Simulation summary

When In4Al2PSb5 (space group P3m1, No. 156) is calculated with GGA-PBEsol, the minimum optical phonon frequency ω_min at the Γ point (imaginary modes negative) is 23.51 1/cm. When In2Al5P4As3 (space group R3m, No. 160) is calculated with PET-MAD-S 1.6 (machine-learned potential), the minimum optical phonon frequency ω_min at the Γ point (imaginary modes negative) is 32.12 1/cm. We ran GGA-PBEsol on RbKCd2As2 (space group P4mm, No. 99) and found that its minimum optical phonon frequency ω_min at the Γ point (imaginary modes negative) is 59.04 1/cm, its κl,avg (300 K) is 1.676 W/m-K, its phonon thermal conductivity κph in the plane normal to c at room temperature is 2.123 W/m-K, its c-axis lattice thermal conductivity at room temperature is 0.781 W/m-K and its Tr(κL)/3 at room temperature with zero isotopic mass variance is 1.682 W/m-K. We ran PET-OMAD-S (machine-learned potential) on RbCdAsBr3Cl3 (space group P1, No. 1) and found that its minimum optical phonon frequency ω_min at the Γ point (imaginary modes negative) is 28.12 1/cm.